{"formula": "OsOBrCl", "sg": "Imm2", "case": "189Os Mössbauer spectrum", "xc": "r2SCAN+rVV10", "Os isomer shift relative to a ¹⁸⁹Ir source [mm/s]": 0.81}
{"formula": "BaOs2F12", "sg": "P-1", "case": "189Os Mössbauer spectrum", "xc": "r2SCAN+rVV10", "Os isomer shift relative to a ¹⁸⁹Ir source [mm/s]": 0.22}
{"formula": "O12OsPu3Rb2", "sg": "P-1, No. 2", "case": "osmium-189 Mössbauer spectra", "xc": "r2SCAN meta-GGA", "Os isomer shift relative to a ¹⁸⁹Ir source [mm/s]": -1.93}
{"formula": "AlCa2O6Os", "sg": "P21/c, No. 14", "case": "osmium-189 Mössbauer spectra", "xc": "r2SCAN meta-GGA", "Os isomer shift relative to a ¹⁸⁹Ir source [mm/s]": 0.00}